- Sc2CoZn (Cmcm): r2SCAN net magnetic moment 0.1 μB/atom
- Ba3Cu6Ga5 (Immm): r2SCAN electrons per atom (filled shells, Ba 5p) 5.9, band centre from the Fermi level (filled shells, Ba 5p) -13.68 eV, electrons per atom (filled shells, Cu 3d) 9.7, band centre from the Fermi level (filled shells, Cu 3d) -3.14 eV, electrons per atom (filled shells, Ga 4s) 1.5, band centre from the Fermi level (filled shells, Ga 4s) -5.97 eV
- Yb2Se3 (Fddd): r2SCAN+rVV10 sizes of spin moments (with spin-orbit coupling, Yb) 0.56 μB
- tetragonal Pt5InBi (No. 123): r2SCAN (remark: metallic, and in good metals electrons carry most of the heat) bulk over shear modulus 3.64, longitudinal sound speed 3.70 km/s, transverse sound speed 1.66 km/s, mean sound speed 1.87 km/s, Debye temperature 212 K, minimum lattice thermal conductivity 0.57 W/(m K)
- orthorhombic Y2NiIrZn (No. 44): r2SCAN electrons per atom (filled shells, Zn 3d) 9.9, band centre from the Fermi level (filled shells, Zn 3d) -7.29 eV
- tetragonal BeCd2SeTe2 (No. 119), (100) surface, 8.5 Å thick: rev-vdW-DF2 surface electron affinity 4.0 eV
- tetragonal C8H16Cu4I4S4 (No. 85): r2SCAN+rVV10 mean Bader charge (Cu) 0.35 e, mean Bader charge (C) -0.10 e, mean Bader charge (H) 0.06 e, mean Bader charge (S) 0.00 e, mean Bader charge (I) -0.41 e
- monoclinic K2Cd2O3 (No. 14): G₀W₀@r2SCAN computed excess of the least direct gap over the band gap by G0W0, before the exciton 0.00 eV
- monoclinic Tl3MnPu2Se6 (No. 12): r2SCAN+rVV10 site moments (Mn) 4.39 μB, site moments (Pu) 4.58 μB
- monoclinic Hf2ZrTiSi4 (No. 6): SevenNet-0 (machine-learned potential) lowest optical phonon at the zone centre (negative if imaginary) 88.81 cm⁻¹
- Hf0.1818Si0.1818N0.1818O0.4545 glass, Ti_Hf: HSE06 (remark: this method missed its lab check in oxides; a learned potential made the glass) standard deviation over sites of the vertical level above valence band (charge +1 to 0) 0.13 eV, standard deviation over sites of the vertical level above valence band (charge 0 to -1) 0.36 eV, standard deviation over sites of the vertical level above valence band (charge -1 to 0) 0.25 eV, standard deviation over sites of the vertical level above valence band (charge -2 to -1) 0.96 eV
- monoclinic Ga3N2Sb (No. 8): r2SCAN density 6.128 g/cm³, mean distance to the nearest neighbour 2.046 Å, lattice constant a 17.24 Å, lattice constant b 3.212 Å, lattice constant c 7.066 Å, β of the conventional cell 96.14 °
- tetragonal Hf4CuGa (No. 124): r2SCAN plasma frequency 3.22 eV, rms Fermi velocity 2.66 ×10⁵ m/s, resistivity times mean free path 14.2 ×10⁻¹⁶ Ω m², lowest plasma frequency 2.34 eV, highest plasma frequency 4.50 eV, resistivity times mean free path along best axis 7.74 ×10⁻¹⁶ Ω m²
- triclinic CuRhCl4 (No. 2): r2SCAN+rVV10 mean Bader basin volume (Cu) 13.7 Å³, mean Bader basin volume (Rh) 13.4 Å³, mean Bader basin volume (Cl) 23.5 Å³
- monoclinic Y5Te8 (No. 12), (11-1) surface: r2SCAN+rVV10 work function 5.5 eV
- K3Pu2O7 (I4/mmm): r2SCAN nearest neighbours (Pu–O) 1.93 Å, nearest neighbours (K–O) 2.69 Å
- monoclinic Si2SeS3 (No. 8): r2SCAN+rVV10 and r2SCAN electron Frohlich coupling 0.683, electron polaron binding 44 meV, electron polaron mass 0.98 m_e, mean longitudinal polar phonon 64 meV
- orthorhombic Ca2FeCuO4 (No. 65): TPSS net magnetic moment 0.4 μB/atom
- monoclinic K3Cd2OsO6 (No. 12): r2SCAN nearest neighbours (Os–O) 1.99 Å, nearest neighbours (Cd–O) 2.35 Å, nearest neighbours (K–O) 2.62 Å
- TiNi3/ZnTe(001) Schottky contact: r2SCAN with HSE06 band edges (remark: this method failed its lab check) electron barrier 1.32 eV, hole barrier 0.63 eV
- hexagonal WS2 (tungsten(IV) sulfide) (No. 187), external pressure of 4.5 GPa: HSE06+D3 mean electron effective mass 0.50 m_e
- In5S7 (C2/m): r2SCAN mean Bader charge (In) 1.35 e, mean Bader charge (S) -0.96 e
- hexagonal CaRhO3 (No. 182): r2SCAN electrons per atom (filled shells, Rh 4d) 7.0, band centre from the Fermi level (filled shells, Rh 4d) -3.70 eV, electrons per atom (filled shells, O 2p) 5.0, band centre from the Fermi level (filled shells, O 2p) -3.58 eV
- hexagonal Y3AuIn3Ge2 (No. 189): r2SCAN resistivity times mean free path along worst axis 24.2 ×10⁻¹⁶ Ω m²
- Te0.3333O0.6667 glass, Ag_i: HSE06 (remark: this method failed its lab check; a learned potential made the glass) standard deviation over sites of the transition level above valence band (+2/+1) 0.19 eV, standard deviation over sites of the transition level above valence band (+1/0) 0.33 eV, standard deviation over sites of the transition level above valence band (0/-1) 0.34 eV, standard deviation over sites of the transition level above valence band (+1/-1) 0.27 eV
- triclinic V2Si4O11 (No. 2): r2SCAN+U mean field temperature 33 K, Curie Weiss temperature 26 K, magnon bandwidth 16 meV, fastest magnon speed 1.3 km/s
- orthorhombic Cs2(NO2)(NO3) (No. 46): HSE06 computed least direct gap 4.34 eV, computed band gap with spin-orbit coupling 4.25 eV
- ZrPtSn (F-43m): r2SCAN volume 22 Å³/atom
- Zr4VRu5 (P4/mmm): r2SCAN field gradient Vzz (V) -4.85 ×10²¹ V/m², field gradient's asymmetry (V) 0.09, quadrupole coupling size (V) 6.10 MHz, highest NQR line (V) 1.31 MHz
- trigonal Cs2LiMnH6 (No. 147), H_i⁰, supercell of 30 atoms: PBEsol computed gap between filled and empty levels 0.163 eV
- hexagonal Yb (ytterbium) (No. 194): r2SCAN states at the Fermi level 1.11 per eV per atom
- hexagonal Ru (elemental ruthenium) (No. 194): r2SCAN plasma energy 8.5 eV, root mean square Fermi speed 0.60 ×10⁶ m/s, states of both spins at Fermi level 1.05 per eV per atom, electron phonon coupling lambda 0.89, transport electron phonon coupling 0.96, phonon energy below which half of the transport coupling lies 18 meV; vs experiment: Ru (hcp, P63/mmc): electron–phonon coupling constant = 0.47